DFT results

formula	symmetry	case	theory	result
MgAl2Se2S2	R-3m	at 600 K	r²SCAN+rVV10	median speed (heat carriers along the best direction) 2.3 km/s; median lifetime (heat carriers along the best direction) 8.6 ps
c-Hf3N4	-	calculated at 600 K	r2SCAN	median speed (heat carriers) 2.0 km/s
2H-AgCoO2	P63/mmc	at 600 K	r²SCAN+U	median speed (heat carriers along the worst direction) 3.8 km/s; median lifetime (heat carriers along the worst direction) 11 ps
Ga5AgSe8	P-42m, #111	calculated at 300 K	r²SCAN+rVV10	median speed (heat carriers along the worst direction) 1.5 km/s; median lifetime (heat carriers along the worst direction) 80 ps
SnLa2O2S3	Pnma, #62	calculated at 300 K	r2SCAN	median speed (heat carriers along the worst direction) 1.6 km/s; median lifetime (heat carriers along the worst direction) 13 ps
Mg3PdO8B2	C2/m, #12	calculated at 600 K	r2SCAN	median speed (heat carriers along the worst direction) 3.2 km/s; median lifetime (heat carriers along the worst direction) 8.8 ps
PdSiSe3	C2/m	at 300 K	r²SCAN+rVV10	median speed (heat carriers along the worst direction) 0.89 km/s; median lifetime (heat carriers along the worst direction) 28 ps
MnCuAg2O4	P2/m, #10	calculated at 300 K	r²SCAN+U	median speed (heat carriers along the best direction) 2.3 km/s; median lifetime (heat carriers along the best direction) 5.9 ps
monoclinic Li2CO3	-	calculated at 300 K	r2SCAN	median speed (heat carriers) 4.0 km/s
Bi2CaO4	C2/m, #12	calculated at 600 K	r²SCAN+rVV10	median speed (heat carriers along the worst direction) 1.5 km/s; median lifetime (heat carriers along the worst direction) 8.2 ps
AlSe	P63mc	at 600 K	r²SCAN+rVV10	median speed (heat carriers along the best direction) 2.2 km/s; median lifetime (heat carriers along the best direction) 17 ps
AuF	P2_1/m, #11	calculated at 300 K	r²SCAN+rVV10	median speed (heat carriers along the worst direction) 0.73 km/s; median lifetime (heat carriers along the worst direction) 10 ps
AgIn5Te8	P-42m	at 300 K	r²SCAN+rVV10	median speed (heat carriers along the best direction) 0.91 km/s; median lifetime (heat carriers along the best direction) 22 ps
Sc5CsS8	C2/m, #12	calculated at 300 K	r2SCAN	median speed (heat carriers along the best direction) 1.8 km/s; median lifetime (heat carriers along the best direction) 3.4 ps
Mg3CaSi4O12	C2, #5	calculated at 600 K	r2SCAN	median speed (heat carriers along the worst direction) 3.0 km/s; median lifetime (heat carriers along the worst direction) 2.7 ps
Ba2PCl	R-3m, #166	calculated at 300 K	r²SCAN+rVV10	median speed (heat carriers along the worst direction) 0.98 km/s; median lifetime (heat carriers along the worst direction) 9.4 ps